{"formula": "orthorhombic BaAu3In3", "sg": "Pmmn", "xc": "r²SCAN", "volume of the conventional unit cell (14 atoms) [Å³]": 339.8}
{"formula": "monoclinic InAlO2", "sg": "Cm", "xc": "r²SCAN", "remark": "doubtful: it relaxed to a cell whose proportions differ from the given one's by over 8%", "volume of the unit cell [Å³]": 271.4, "number of formula units Z": 4, "volume per atom [Å³]": 16.96}
{"formula": "zinc blende SiGe", "xc": "PBEsol", "volume of the conventional unit cell [Å³]": 169.7, "number of formula units Z": 4}
{"formula": "tetragonal CsNaCdTe2", "sg": "I-4m2", "xc": "r²SCAN+D3(BJ)", "cell volume [Å³]": 356.9, "number of formula units Z": 2}
{"formula": "orthorhombic TaNbAsP", "sg": "Imm2", "xc": "SCAN", "volume of the conventional unit cell [Å³]": 131.3, "number of formula units Z": 2}
{"formula": "triclinic Pt7Mn4", "sg": "P-1", "xc": "PET-OMat-S (machine-learned potential)", "remark": "not the ground state", "conventional cell volume [Å³]": 166.6, "number of atoms in the cell": 11}
{"formula": "cubic Al3InN4", "sg": "P-43m", "xc": "PBE", "unit cell volume [Å³]": 94.76, "number of formula units Z": 1}
{"formula": "orthorhombic Zr2ZnN", "sg": "Cmcm", "xc": "r²SCAN", "unit cell volume (16 atoms) [Å³]": 249.6}